With r²SCAN, we obtain for silver aluminum tin sulfide (Ag₂Al₂SnS₆) (C2/m, No. 12) a m*_h,b of 0.39 m_0, a hole effective mass at 8° from the normal to the bc plane of 0.91 m_0 and a hole effective mass at 8° from the c axis of 1.6 m_0.
With r²SCAN, we obtain for tantalum rhodium gallium antimonide (Ta₂Rh₂GaSb) (I4̄2d, No. 122) a hole effective mass in the ab plane of 0.55 m_0 and a hole effective mass along the c axis of 2.3 m_0.
Calculations on barium copper cobalt fluoride (BaCuCo₂F₈) (P1̄, No. 2) with r²SCAN+U yield a hole effective mass along [11̄0] of 7.3 m_0.
With r²SCAN+rVV10, we obtain for C₆H₁₄N₂O₉ (C2/c, No. 15) a m*_h,b of 1.9 m_0.
Calculations on KSe₂Br₄ (P1, No. 1) with r²SCAN+rVV10 yield an effective mass of holes at an angle of 12° to [101] of 5.0 m_0, an effective mass of holes at an angle of 6° to [101̄] of 6.5 m_0 and a hole mass 6° off the (010) normal of 22 m_0.
Calculations on Ca6Cu3N5 (P42mc) with r²SCAN yield a hole effective mass in the ab plane of 8.0 m_0 and a hole effective mass along the c axis of 4.1 m_0.
Calculations on neodymium copper sulfide (NdCuS₂) (P2₁/c, No. 14) with r²SCAN yield an effective mass of holes at an angle of 8° to [101] of 0.36 m_0, an effective mass of holes at an angle of 11° to [101̄] of 1.2 m_0 and a m*_h,b of 1.6 m_0.
Calculations on CH₂O₂·HF (Pnma, No. 62) with r²SCAN+rVV10 yield a m_h* along a of 1.9 m_0, a hole effective mass along the c axis of 3.9 m_0 and a m*_h,b of 38 m_0.
Calculations on Cs2Tm2HfS6 (C2/m) with r²SCAN+rVV10 yield a m*_h,b of 0.55 m_0, a m_h* along a of 0.56 m_0 and a hole effective mass perpendicular to the ab plane of 36 m_0.
With r²SCAN+U, we obtain for nickel niobate (C2/m, No. 12) a m*_h,b of 0.81 m_0 and an effective mass of holes at an angle of 2° to [101] of 5.0 m_0.
With r²SCAN+rVV10, we obtain for potassium thallium iodide (K₃TlI₄) (I4/mmm, No. 139) a hole effective mass in the ab plane of 0.38 m_0.
Calculations on scandium vanadium oxide (Sc₂VO₅) (Pna2₁, No. 33) with r²SCAN+U yield a hole effective mass along the c axis of 7.1 m_0 and a m_h* along a of 8.1 m_0.
Calculations on K₂SbCl₃F₂ (P2₁2₁2₁, No. 19) with r²SCAN yield a hole effective mass along the c axis of 1.8 m_0, a m*_h,b of 4.0 m_0 and a m_h* along a of 12 m_0.
With r²SCAN, we obtain for Na₅SiAs₃ (P2₁/c, No. 14) a hole eff. mass (8° from ab-plane normal) of 0.98 m_0, a m*_h,b of 3.0 m_0 and an effective mass of holes at 8° to the a-axis of 3.8 m_0.
With r²SCAN, we obtain for SmPS (Pnma, No. 62) a m_h* along a of 1.6 m_0, a hole effective mass along the c axis of 2.0 m_0 and a m*_h,b of 2.4 m_0.
Calculations on Sr4Hf3SnO12 (P-1) with r²SCAN yield an effective mass of holes at an angle of 18° to [11̄0] of 3.4 m_0, a hole eff. mass (17° from ab-plane normal) of 4.0 m_0 and an effective mass of holes at an angle of 25° to [110] of 5.3 m_0.
With r²SCAN+U, we obtain for bismuth iron molybdate (C2/c, No. 15) a hole effective mass at 11° from the c axis of 3.1 m_0, a hole effective mass at 11° from the normal to the bc plane of 6.2 m_0 and a m*_h,b of 10 m_0.
Calculations on HgRh(SO₄)₂ (P1̄, No. 2) with r²SCAN yield a m_h* (26° from b) of 6.2 m_0, an effective mass of holes at an angle of 18° to [11̄1] of 8.8 m_0 and an effective mass of holes at an angle of 20° to [111̄] of 21 m_0.
With r²SCAN, we obtain for Li2Ag(CO3)2 (P-1) a m_h* along a of 1.8 m_0.
Calculations on AgAlTeSe (Cc) with r²SCAN+rVV10 yield a hole effective mass at 22° from the normal to the bc plane of 0.30 m_0, a m*_h,b of 0.94 m_0 and a hole effective mass at 22° from the c axis of 1.3 m_0.
Calculations on cesium lanthanum plutonium sulfide (Cs₃La₂PuS₆) (C2/m, No. 12) with r²SCAN+rVV10 yield a m_h* along a of 46 m_0.
Calculations on lithium iron indium oxide (Li₃FeIn₂O₆) (C2/m, No. 12) with r²SCAN+U yield a m*_h,b of 3.0 m_0, a hole eff. mass (14° from ab-plane normal) of 3.4 m_0 and an effective mass of holes at 14° to the a-axis of 13 m_0.
Calculations on calcium lead mercury chloride (Ca₂PbHgCl₈) (P2/m, No. 10) with r²SCAN+rVV10 yield an effective mass of holes at an angle of 6° to [101̄] of 0.76 m_0, a m*_h,b of 2.6 m_0 and an effective mass of holes at an angle of 8° to [101] of 5.6 m_0.
With r²SCAN, we obtain for rubidium potassium terbium fluoride (Rb₂KTbF₆) (P2₁/c, No. 14) a m*_h,b of 31 m_0.
Calculations on Ga2VCl8 (C2/c) with r²SCAN+U+rVV10 yield a m*_h,b of 16 m_0.
Calculations on TlPO₄·H₂O (P1̄, No. 2) with r²SCAN yield a m_h* (10° from b) of 2.6 m_0, a hole effective mass at 10° from the normal to the bc plane of 5.9 m_0 and a hole effective mass at 8° from the c axis of 11 m_0.
Calculations on Fe4Te3S (P4mm) with r²SCAN+rVV10 yield a hole effective mass in the ab plane of 0.84 m_0.
With r²SCAN, we obtain for BaTeO3 (Pnma) a m*_h,b of 6.7 m_0, a m_h* along a of 16 m_0 and a hole effective mass along the c axis of 22 m_0.
With r²SCAN+rVV10, we obtain for potassium promethium uranium sulfide (K₃Pm₃US₈) (R3̄m, No. 166) a hole effective mass in the ab plane of 13 m_0.
With r²SCAN+rVV10, we obtain for Rb2Tm2PuS6 (C2/m) a m*_h,b of 1.3 m_0 and a m_h* along a of 1.5 m_0.
With r²SCAN+rVV10, we obtain for Tl₃UGe₂Se₆ (C2/m, No. 12) an effective mass of holes at an angle of 17° to [101̄] of 0.52 m_0, a m*_h,b of 0.90 m_0 and an effective mass of holes at an angle of 11° to [101] of 1.4 m_0.
Calculations on C10H8N2O8 (P21/c) with r²SCAN+rVV10 yield an effective mass of holes at 3° to the a-axis of 4.9 m_0, a m*_h,b of 7.7 m_0 and a hole eff. mass (3° from ab-plane normal) of 29 m_0.